Calculated properties

Formula & Symmetry & Functional & Result \\
\hline
ZnGeAsP & Cc & r²SCAN & hole Fröhlich coupling constant 0.101; polaron binding energy for holes 3.9 meV; mean longitudinal optical phonon energy 39 meV \\
TmOI & P4/nmm & r2SCAN+rVV10 and r2SCAN & hole Fröhlich coupling constant 3.12; polaron binding energy for holes 92 meV; mean longitudinal optical phonon energy 28 meV \\
AgLaOTe & P4/nmm & r²SCAN & hole Fröhlich coupling constant 1.42; polaron binding energy for holes 49 meV; m* (hole polaron) 0.69 mₑ; mean longitudinal optical phonon energy 34 meV \\
Ga₂SbP & I4̄2d & r²SCAN & hole Fröhlich coupling constant 0.107; polaron binding energy for holes 4.2 meV; mean longitudinal optical phonon energy 39 meV \\